[r2SCAN meta-GGA] PdVS2 (space group P-6m2), (10-11) surface, ending in V over S: work function = 3.95 eV
[optB88-vdW] CuAsSe (space group Pnma), (100) surface, 11.6 Å film: work function = 4.38 eV
[WC] Mo2 Nb1 Se4 Te2, neutral V_Te defect in a sheet, 27-atom supercell (remark: doubtful): work function = 5.24 eV
[r2SCAN meta-GGA] monoclinic Ca1 Cr1 O1 Te2 (space group C2/m, no. 12), (20-1) surface plane, a half layer of Te termination above a half layer of Cr, a half layer of Te and Te: work function = 5.36 eV
[r2SCAN meta-GGA] Ti8Sb (space group R-3), (01-12) surface: work function = 3.53 eV
[DFT (PBEsol)] tetragonal Pd2 Si2 Y1 (space group I4/mmm, no. 139), (114) surface plane: work function = 4.08 eV
[r2SCAN meta-GGA] monoclinic Ag5 Li5 Mg2 (space group C2/m, no. 12), (11-1) surface plane: work function = 3.28 eV
[r2SCAN meta-GGA] Tc3Ru (space group Pm-3m), (111) surface: work function = 4.78 eV